Within DFT-r2SCAN, LaRhGeSi [#63] is found to have an energy relative to competing phases of -8 meV/atom and a density of states at the Fermi level of 0.44 per eV per atom. MgAuIn [R-3m] was studied in DFT-r2SCAN, where its energy relative to competing phases equals 27 meV/atom and its density of states at the Fermi level equals 0.33 per eV per atom. Within DFT-r2SCAN, LiMg [#227] is found to have an energy relative to competing phases of 23 meV/atom and a density of states at the Fermi level of 0.34 per eV per atom. Within DFT-r2SCAN, BaSb₂O₄ [#12] is found to have an energy relative to competing phases of -5 meV/atom. BeP2O6 [P61] was studied in r²SCAN+rVV10, where its energy relative to competing phases equals 44 meV/atom. Within DFT-r2SCAN, Sc₅Zr₃In₄N₄ [#156] is found to have an energy relative to competing phases of 23 meV/atom and a density of states at the Fermi level of 0.34 per eV per atom. Within r²SCAN+D4, C₄S₄F₆ [#2] is found to have an energy relative to competing phases of 261 meV/atom. Within DFT-HSE06, Na₃LuTiO₅ [#5] is found to have an energy relative to competing phases of 35 meV/atom. WMnP₂ [#194] was studied in DFT-r2SCAN, where its energy relative to competing phases equals -23 meV/atom and its density of states at the Fermi level equals 0.43 per eV per atom. LiAlBr4 [Cmcm] was studied in rev-vdW-DF2, where its energy relative to competing phases equals 20 meV/atom. Mg4TeSe3 [P-6m2] was studied in r²SCAN+rVV10, where its energy relative to competing phases equals 36 meV/atom. Within r²SCAN+rVV10, Sn3Se2S4 [C2/m] is found to have an energy relative to competing phases of 6 meV/atom. Within DFT-r2SCAN, Y2ZrO5 [P21/m] is found to have an energy relative to competing phases of 27 meV/atom. Within r²SCAN+D4, LuCdCI [#164] is found to have an energy relative to competing phases of 301 meV/atom. Within DFT-r2SCAN, AcPt2 [I41/amd] is found to have an energy relative to competing phases of 17 meV/atom and a density of states at the Fermi level of 0.44 per eV per atom. Ca₂Mn₂AsCl₅ [#166] was studied in r²SCAN+U+rVV10, where its energy relative to competing phases equals 44 meV/atom. Within DFT-r2SCAN, KTh₂Nb₃O₁₂ [#36] is found to have an energy relative to competing phases of 45 meV/atom. Within r²SCAN+rVV10, Pd₃C₂O₂ [#162] is found to have an energy relative to competing phases of 241 meV/atom and a density of states at the Fermi level of 0.23 per eV per atom. Mg₅Al₂Po₃Se₅ [#8] was studied in r²SCAN+rVV10, where its energy relative to competing phases equals 94 meV/atom. Rh₂CoSn [#139] was studied in DFT-r2SCAN, where its energy relative to competing phases equals 16 meV/atom. Within r²SCAN+rVV10, LiBaBi₂Br [#129] is found to have an energy relative to competing phases of 23 meV/atom and a density of states at the Fermi level of 0.36 per eV per atom. Within r²SCAN+rVV10, Si(OH)₂F₂ [#14] is found to have an energy relative to competing phases of 9 meV/atom. Within DFT-r2SCAN, 2H-BaCoO3 [P63/mmc] is found to have an energy relative to competing phases of -67 meV/atom and a density of states at the Fermi level of 0.50 per eV per atom. Within DFT-r2SCAN, Ni₃Fe₂Te₂O₁₂ [#146] is found to have an energy relative to competing phases of 43 meV/atom. Within DFT-r2SCAN, Mg₅ScAl₇Si₅N₁₈ [#1] is found to have an energy relative to competing phases of 29 meV/atom. Within DFT-r2SCAN, LiB₆C [#38] is found to have an energy relative to competing phases of -35 meV/atom. Within r²SCAN+rVV10, Pb3O4 [C2/m] is found to have an energy relative to competing phases of 30 meV/atom. KAu₂SbP₂ [#15] was studied in r²SCAN+rVV10, where its energy relative to competing phases equals 42 meV/atom. Within r²SCAN+U, CaMn₄O₈ [#12] is found to have an energy relative to competing phases of 39 meV/atom. TlAgSb₂Te₄ [#166] was studied in DFT-r2SCAN, where its energy relative to competing phases equals 12 meV/atom. Within DFT-r2SCAN, Na₃(SeO₃)F [#160] is found to have an energy relative to competing phases of -9 meV/atom. Within DFT-r2SCAN, CsKTeI₄ [#2] is found to have an energy relative to competing phases of 51 meV/atom.